{"formula": "YTi2O5F", "sg": "Pmc21", "xc": "DFT-r2SCAN", "net magnetic moment [μB/formula unit]": 0.00}